r²SCAN run on Al1 N2 Sc1 in Pmmn, orthorhombic, under uniaxial strain of +3% in the [100] direction, other dimensions fixed finished: mean nearest-neighbour (NN) spacing = 2.107 angstrom, min. N–1NN distance = 2.062 angstrom, maximum first-shell bond length around nitrogen = 2.264 angstrom
vdW-DF-cx run on F6 Mg1 Ti1 in P-31c, trigonal, +3% axial strain in the [0001] direction finished: calculated band gap E_g = 4.83 eV
r²SCAN run on Au2 Fe1 Pd3 in Cmmm, orthorhombic finished: elastic constant C11 = 215 GPa, elastic constant C12 = 120 GPa, elastic constant C13 = 163 GPa, elastic constant C22 = 218 GPa, elastic constant C23 = 160 GPa, elastic constant C33 = 197 GPa
r²SCAN run on Fr3KH4 in Cmmm finished: r2SCAN band gap without spin-orbit coupling = 2.07 eV
r²SCAN run on Co1 Ta1 Ti1 in Fmmm, orthorhombic, +4.5% biaxial strain in (010), no Poisson relaxation finished: mean nearest-neighbour (NN) spacing = 2.613 angstrom, min. Co–1NN distance = 2.586 angstrom, maximum first-shell bond length around cobalt = 2.668 angstrom
HSE06 with spin–orbit coupling run on monoclinic K2SnCl6, valence-band holes finished: S (300 K, doping 1e+18 cm⁻³) = 733 μV K⁻¹, S (300 K, doping 1e+19 cm⁻³) = 534 μV K⁻¹, S (300 K, doping 1e+20 cm⁻³) = 337 μV K⁻¹, S (300 K, doping 1e+21 cm⁻³) = 146 μV K⁻¹
r²SCAN with HSE06 band edges run on MgGeTeO6 in P-31c, Te vacancy (remark: further charges may be stable) finished: zero-phonon line for hole capture in charge state -1 = 2.73 eV, Franck–Condon shift for hole capture at charge -1 = 1.61 eV, mean phonon energy ħω for hole capture at q = -1 = 28 meV, lower-bound estimate of the Huang–Rhys parameter S for hole trapping in charge state -1 = 57.0, classical NMP hole-capture barrier (initial charge state -1) = 0.20 eV, emission peak energy for radiative hole capture in charge state -1 = 1.13 eV
mBEEF run on Bi8 Te3 in R-3m, rhombohedral finished: cell volume per atom = 34.5 Å³/atom
r²SCAN run on Ga3 Sn1 Sr4 in Pmm2, orthorhombic finished: magnetization = 0.024 T, spin polarization at the Fermi level = -4 %
r²SCAN with HSE06 band edges run on As2 Rh1 in P21/c, monoclinic, O_As defect, 4e site at (0.16, 0.13, 0.82), most favorable growth conditions for the defect (remark: further charges may be stable) finished: formation energy ΔE_f with the Fermi level at the center of the bandgap = 1.61 eV
r²SCAN run on Bi2 Ge1 O5 in Cm, monoclinic (remark: signs depend on the cell's orientation) finished: ionic Pockels coefficient r11 = -7.23 pm/V, ionic Pockels coefficient r33 = -4.68 pm/V, ionic Pockels coefficient r42 = -5.73 pm/V, ionic Pockels coefficient r31 = 4.38 pm/V, ionic Pockels coefficient r62 = 3.54 pm/V, ionic Pockels coefficient r13 = 1.09 pm/V
r²SCAN+rVV10 run on NiBi3 in Pnma finished: bulk modulus B_0 = 40 GPa
r²SCAN run on Fe1 Hf2 Ni1 in P4/mmm, tetragonal finished: real dielectric function ε_1(633 nm) = 3.8, imaginary dielectric function ε_2(633 nm) = 15
r²SCAN with spin–orbit coupling run on Cd2 Hg1 Se1 Te2 in Cmc21, orthorhombic, n-type conduction (remark: The undoped crystal's own electrons and holes change the coefficient by 10 μV/K or more up to 10¹⁸ per cm³ at 900 K, and the second set's often at heavier doping and lower temperature too. Those values hang on the gap, and on giving electrons and holes the same relaxation time. r2SCAN usually makes a gap too narrow. HSE06 gives these bands a gap of 0.78 eV) finished: S (300 K, doping 1e+18 cm⁻³) = -146 μV K⁻¹, S (300 K, doping 1e+19 cm⁻³) = -47 μV K⁻¹
r²SCAN+rVV10 run on Bi-II (remark: metallic, and in good metals electrons carry most of the heat) finished: bulk-to-shear modulus ratio = 3.59, speed of sound (longitudinal) = 2.28 km/s, shear wave velocity = 1.03 km/s, average elastic wave velocity v_m = 1.16 km/s, T_Debye = 108 K, minimum lattice contribution to the thermal conductivity = 0.23 W/m·K [experiment: Bi (R-3m): longitudinal speed of sound = 2.18 km/s (plate (bulk) velocity), transverse speed of sound = 1.1 km/s (polycrystal, 293 K); Bi (rhombohedral, R-3m): Debye temperature = 119 K]
r²SCAN run on Au6 Ca4 Pd7 in Im-3m, cubic (remark: metallic, and in good metals electrons carry most of the heat) finished: bulk-to-shear modulus ratio = 5.61, speed of sound (longitudinal) = 3.45 km/s, shear wave velocity = 1.31 km/s, average elastic wave velocity v_m = 1.49 km/s, T_Debye = 166 K, minimum lattice contribution to the thermal conductivity = 0.47 W/m·K
r²SCAN+rVV10 run on C6H6N9Na3O3 in P-62c finished: hydrostatic pressure coefficient of the energy gap = -23.7 meV/GPa, calculated dE_g/d ln V = 0.69 eV, calculated volume deformation potential of the minimum direct band gap = 0.63 eV, B = 29.0 GPa
HSE run on Fe2 O5 Sr2 in Pbcm, orthorhombic finished: largest sphere-integrated Fe moment magnitude = 3.96 μB, largest sphere-integrated O moment magnitude = 0.12 μB [experiment: Fe2 O5 Sr2 (Pnma): ordered moment = 4.5 μB (for Fe, 77 K)]
r²SCAN run on Ba1 F6 Ge1 in Fm-3m, cubic finished: hydrostatic pressure coefficient of the energy gap = 94.4 meV/GPa, calculated dE_g/d ln V = -4.34 eV, calculated volume deformation potential of the minimum direct band gap = -4.34 eV, B = 46.0 GPa
PET-OMat-S (machine-learned potential) run on Al2 Ga1 Mg2 in P2/m, monoclinic (remark: doubtful) finished: cell volume per atom = 18.9 Å³/atom
r²SCAN+rVV10 run on Bi2 Pt1 Y5 in Pnma, orthorhombic, (001) surface, terminated by 2 Y, with Y beneath finished: mean in-plane tensile surface stress = 0.4 N/m
r²SCAN with spin–orbit coupling run on hexagonal delafossite CuScO2, n-type conduction finished: highest power factor normalised by the relaxation time at 600 K = 51 ×10¹⁰ W/(m K² s), highest power factor normalised by the relaxation time at 900 K = 80 ×10¹⁰ W/(m K² s)
r²SCAN run on Mg1 Pt2 in Pnma, orthorhombic finished: cell volume per atom = 15.4 Å³/atom
r²SCAN run on largely disordered Tl3Hf/ZrO2 (remark: a learned potential made the glass; this method failed its lab check) finished: effective work function (EWF) = 3.778 eV